Simulation summary

When In₂Sn₂O₅ [P2₁/m, monoclinic] is calculated with r2SCAN+rVV10, the unit-cell volume is 285.1 Å³ and the number of atoms in the cell is 18. We ran PBEsol on CuCoS₂ [P2₁/m, monoclinic] and found that its unit-cell volume is 124.0 Å³ and its number of atoms in the cell is 8. When LaIrSn₃ [I4mm, tetragonal] is calculated with PBEsol, the unit-cell volume (10 atoms) is 246.8 Å³. We ran PBEsol on Cd₄HgTe₅ [I4̄, tetragonal] and found that its unit-cell volume is 684.4 Å³, its number of atoms in the cell is 20 and its volume per atom is 34.22 Å³. When C₂H₅N₇O₄ [P2₁/c, monoclinic] is calculated with CHGNet 0.3.0+D3(BJ) (machine-learned potential) (remark: doubtful: it relaxed to a cell whose proportions differ from the given one's by over 8%), the unit-cell volume (Z = 4) is 678.8 Å³. When LuSc₃C₃ [Cc, monoclinic] is calculated with SevenNet-l3i5 (machine-learned potential), the unit-cell volume (Z = 4) is 393.1 Å³. When auric oxide (Au₂O₃) [Fdd2, orthorhombic] is calculated with SevenNet-l3i5 (machine-learned potential), the unit-cell volume (40 atoms) is 562.2 Å³ and the volume per atom is 14.05 Å³. When Ca₃YLu₂Ni₆ [Cmmm, orthorhombic] is calculated with r2SCAN+rVV10, the unit-cell volume is 448.0 Å³ and the number of formula units Z is 2.